Calculated properties

Within DFT (r2SCAN), SrMg₂Zn₉ [R-3m, No. 166] is found to have an electrons per atom (filled shells, Zn 3d) of 10 and a band centre from the Fermi level (filled shells, Zn 3d) of -7.85 eV.
Mg₃MnO₂(BO₃)₂ [C2/m, No. 12] was studied in r²SCAN+U, where its magnon bandwidth equals 26 meV.
Rb₄Fe₃F₁₂ [C2/m, No. 12] was studied in r²SCAN+U shifted to the HSE06 gap, where its calculated onset above band gap equals 2.26 eV, its onset of direct absorption at 10 per μm equals 5.57 eV, its direct absorption at 589 nm equals 0.00 per μm and its efficiency of an ideal solar cell 0.5 μm thick by direct absorption equals 0.0 %.
Within r²SCAN+rVV10, RbNaPuCl6 [P-31c] is found to have an effective density of valence states at 300 K of 3.2e+20 per cm³, a distance to the next valence band of its spin of 0.00 eV and a distance to the valence top of the other spin of 0.80 eV.
MnTa₃(PO₄)₆ [P1, No. 1] was studied in r²SCAN+U, where its elastic constant (C11) equals 128 GPa, its elastic constant (C12) equals 29.2 GPa, its elastic constant (C13) equals 46.4 GPa, its elastic constant (C22) equals 127 GPa, its elastic constant (C23) equals 47.0 GPa and its elastic constant (C33) equals 73.3 GPa.
Within r²SCAN+U, Reuss's bound at 300 K, SrCu₃O₄ [Cmmm, No. 65] is found to have a Reuss bulk modulus at 300 K by r2SCAN+U of 66.7 GPa.
Within DFT (r2SCAN), TiWCo₃Al₃ [P-4m2, No. 115] is found to have a density of states within about 0.4 eV of the Fermi level of 0.564 states/eV per atom, a spin polarisation near the Fermi level of -26.68 % and a largest spin moment on one atom of 1.827 μB.
Within DFT (r2SCAN), A15 V₃Pd is found to have a mean Bader charge (V) of 0.62 e and a mean Bader charge (Pd) of -1.85 e.
In₈SnPb [C2/m, No. 12] was studied in DFT (r2SCAN), where its volume equals 27.1 Å³ per atom.
ZrTiNi [P4/nmm, No. 129] (in the unit cell of ZrTiPd) was studied in hybrid DFT (HSE06), where its lowest optical phonon at the zone centre (negative if imaginary) equals 42.50 cm⁻¹.
Within r²SCAN + spin-orbit coupling, negative charge carriers (e⁻) in BaAl₄S₇ [Pmn2₁, No. 31] is found to have a Seebeck coefficient at 600 K (doping 1e+18 per cm³) of -548 μV/K, a Seebeck coefficient at 600 K (doping 1e+19 per cm³) of -352 μV/K, a Seebeck coefficient at 600 K (doping 1e+20 per cm³) of -178 μV/K and a Seebeck coefficient at 600 K (doping 1e+21 per cm³) of -81 μV/K.
Within DFT (r2SCAN), Nd₂ZrSe₅ [Pnma, No. 62] (remark: 4f levels left out) is found to have a calculated band gap of 1.05 eV.
Tl₃Np₂VS₆ [C2/m, No. 12] was studied in DFT (r2SCAN), where its nearest neighbours (V–S) equals 2.59 Å, its nearest neighbours (Np–S) equals 2.75 Å and its nearest neighbours (Tl–S) equals 3.19 Å.
β-Sn2P2O7 [P-1] was studied in DFT (r2SCAN), where its nearest neighbours (P–O) equals 1.50 Å and its nearest neighbours (Sn–O) equals 2.12 Å.
Within hybrid DFT (HSE06), Na₂TlInSe₄ [I-4, No. 82] is found to have a calculated least direct gap of 1.85 eV, a calculated band gap with spin-orbit coupling of 1.79 eV and a calculated least direct gap with spin-orbit coupling of 1.79 eV.
K₃O₄F [I4/mmm, No. 139] was studied in HSEsol, where its lowest optical phonon at the zone centre (negative if imaginary) equals 55.23 cm⁻¹.
Within DFT (r2SCAN), Nb₂P₄O₁₅ [P2₁, No. 4] (remark: without LO-TO splitting) is found to have a highest zone-center phonon of 1298 cm⁻¹.
Pt₂Ga₅ [R-3m, No. 166] was studied in PET-OMAD-S (machine-learned potential) (remark: without LO-TO splitting), where its highest zone-center phonon equals 257 cm⁻¹.
Within DFT (r2SCAN), LuTaO4 [P21/c] is found to have a calculated least direct gap slope with log volume of 1.73 eV and a hydrostatic bulk modulus of 128 GPa.
Within DFT (r2SCAN), Mn₂VGa [Fm-3m, No. 225] is found to have an electrons per atom (filled shells, Ga 4p) of 3.0 and a band centre from the Fermi level (filled shells, Ga 4p) of -3.37 eV.
A randomly mixed alloy of MoₓMn₁₋ₓB (x = 0.5) [Cmcm, No. 63] was studied in DFT (r2SCAN), where its mixing energy equals 35.6 meV/atom, its interaction parameter equals 0.284 eV per shared site, its net spin moment equals 0.67 μB/atom, its density equals 7.46 g/cm³ and its volume above Vegard's law equals 3.4 %.
Within DFT (r2SCAN), Ba₃Cu₂Al₉ [Immm, No. 71] is found to have a mean interband ε2 from 800 to 2500 nm of 37.
Within DFT (PBEsol), HfNb₄Mo [P4/mmm, No. 123] is found to have a volume of 17.7 Å³ per atom.
Within r²SCAN+U, PbFeF₅ [C2/c, No. 15] is found to have a Neel temperature of 42 K, a mean field temperature of 164 K, a Curie Weiss temperature of -170 K, a magnon bandwidth of 17 meV, a fastest magnon speed of 10 km/s and a slowest magnon speed of 1.0 km/s.
K2SrPbCl6 [P21/c] was studied in r²SCAN+rVV10, where its nearest neighbours (Sr–Cl) equals 2.86 Å, its nearest neighbours (Pb–Cl) equals 2.87 Å and its nearest neighbours (K–Cl) equals 3.09 Å.
Within r²SCAN+U+rVV10, RbTl₂TiI₆ [P1, No. 1] is found to have a formation energy of -0.95 eV per atom.
Antisite tin on the cadmium sublattice in CdSnF₆ [R-3, No. 148] (defect formation energy minimized over growth conditions) was studied in r²SCAN with HSE06 band edges (remark: further charges may be stable), where its formation energy with Fermi level at valence band top (charge +2) equals -7.92 eV and its formation energy with Fermi level at valence band top (charge +1) equals -3.69 eV.
C₉H₁₃Cl₂NO₂ [P2₁, No. 4] was studied in r²SCAN+rVV10 shifted to the HSE06 gap, where its refractive index at long wavelengths equals 1.67, its electronic permittivity equals 2.79, its refractive index at 589 nm equals 1.69, its birefringence at long wavelengths equals 0.035, its birefringence at 589 nm equals 0.037 and its Abbe number equals 45.
Within DFT (r2SCAN), WMo₂Ru₂ [Fmm2, No. 42] is found to have a density of states within about 0.4 eV of the Fermi level of 0.867 states/eV per atom and a highest zone-centre vibration of the computed cell of 260.5 cm⁻¹.
Within v2-sregTM, Mn₂FeAl₃ [P4/mmm, No. 123] (shear strain of +4.5% between the [001] and [110] directions) is found to have a magnetic moment of 0.71 μB per atom.
Within DFT (r2SCAN), SrCo₃As₂ [P-1, No. 2] is found to have an electrons per atom (filled shells, Co 3d) of 7.8, a band centre from the Fermi level (filled shells, Co 3d) of -2.48 eV, an electrons per atom (filled shells, As 4s) of 1.7, a band centre from the Fermi level (filled shells, As 4s) of -11.75 eV, an electrons per atom (filled shells, As 4p) of 4.2 and a band centre from the Fermi level (filled shells, As 4p) of -3.88 eV.
Within r²SCAN+rVV10 with HSE06 band edges, cubic La₂O₃ (110) grown on cubic CdS (110) is found to have a valence offset (film less substrate) of -0.93 eV and a conduction offset (film less substrate) of 1.87 eV.